Calculated properties

## ZrTa2Si (Cmcm)
r2SCAN meta-GGA results
electric field gradient V_zz at Zr: -4.48 ×10²¹ V/m²
asymmetry parameter of the electric field gradient at Zr: 0.33
absolute value of the nuclear quadrupole coupling constant of zirconium: 19.1 MHz
highest-frequency Zr NQR line: 5.61 MHz
electric field gradient V_zz at Ta: 15.9 ×10²¹ V/m²
asymmetry parameter of the electric field gradient at Ta: 0.64

## monoclinic Ag2In2STe3 (C2), V_In center
r²SCAN+rVV10 with HSE06 band edges results
remark: further charges may be stable
(+1/-1) CTL above the VBM: 0.17 eV
(+1/-1) CTL below the CBM: 0.89 eV
(-1/-3) CTL above the VBM: 0.90 eV
(-1/-3) CTL below the CBM: 0.16 eV